DFT results

| Compound | Symmetry | Method | Remark | Result |
|---|---|---|---|---|
| InSbF₆ | #148 | r²SCAN+rVV10 | - | total spin moment 0.00 μB per formula unit |
| Fe₂N | #162 | SCAN | - | total magnetic moment 3.99 μB per formula unit |
| Ba₃Hg₃Si₂O₈ | #12 | r²SCAN+rVV10 | - | total magnetic moment 0.00 μB/formula unit |
| La₂Ir₅B₂ | #166 | r2SCAN | - | magnetic moment per formula unit 0.00 μB |
| Nb₂SnB₃ | #71 | r2SCAN | - | total spin moment per formula unit 0.00 μB |
| NbAgCo₃Ni | #160 | BEEF-vdW | another spin order may be lower | magnetic moment per formula unit 3.06 μB |
| ZrTaOs₂Ir₄ | #139 | PBE | - | magnetic moment per formula unit 0.00 μB |
| Cu₂RhO₂(SeO₄) | #15 | r²SCAN+U | - | total spin moment 1.0 μB per formula unit |